Simulation summary

Crystal & Symmetry & Functional & Result \\
\hline
intermetallic PrPt & Pnma & r2SCAN-L & unit-cell volume 198.8 Å³; number of formula units Z 4; volume per atom 24.85 Å³ \\
intermetallic Sr$_2$Au & Cmce & DFT-LDA & volume of the conventional unit cell 465.8 Å³; number of atoms in the cell 12 \\
HfNi4Au & F-43m & r2SCAN meta-GGA & cell volume (Z = 4) 307.4 Å³ \\
magnesium beryllium selenide MgBeSe$_2$ & I-42d & HSE06 hybrid DFT & cell volume (16 atoms) 341.3 Å³; volume per atom 21.33 Å³ \\